First-principles data

compound & space group & method & result \\
\hline
GdIr$_{5}$ & P6/mmm, no. 191 & r²SCAN & volume of the conventional unit cell 103.7 Å³; number of atoms in the cell 6 \\
ScAlN$_{2}$ & P4/mmm, no. 123 & LDA & unit cell volume 38.71 Å³; number of formula units Z 1; volume per atom 9.678 Å³ \\
Cu$_{4}$Hf$_{2}$Te$_{5}$S & Cm, no. 8 & r²SCAN & unit cell volume 578.0 Å³; number of formula units Z 2 \\
LuAg2Al & Fm-3m & PET-OMat-S (machine-learned potential) & unit-cell volume 305.1 Å³; number of atoms in the cell 16 \\
TcPdAs$_{6}$ & Pn$\bar{3}$, no. 201 & revTPSS & cell volume (Z = 4) 629.4 Å³ \\
PbCdS$_{2}$ & P3m1, no. 156 & PBE & cell volume 122.8 Å³; number of atoms in the cell 4 \\
Cs$_{2}$TlAlCl$_{6}$ & P4/mmm, no. 123 & r²SCAN & conventional cell volume 325.3 Å³; number of formula units Z 1 \\
Mg$_{2}$Ta$_{2}$IBr$_{7}$ & Cm, no. 8 & BEEF-vdW & unit cell volume 701.9 Å³; number of formula units Z 2; volume per atom 29.25 Å³ \\
YScCu$_{3}$ & Cmcm, no. 63 & r²SCAN & unit cell volume 359.6 Å³; number of formula units Z 4 \\
Mg$_{5}$Ag$_{2}$ & C2/c, no. 15 & r²SCAN & unit cell volume 557.8 Å³; number of formula units Z 4 \\
CsRbPb$_{2}$I$_{6}$ & Pmn2$_{1}$, no. 31 & r²SCAN & unit cell volume 908.5 Å³; number of atoms in the cell 20; volume per atom 45.42 Å³ \\
Ni$_{2}$AgAl & Fm$\bar{3}$m, no. 225 & PBEsol & unit-cell volume 202.0 Å³; number of atoms in the cell 16; volume per atom 12.62 Å³ \\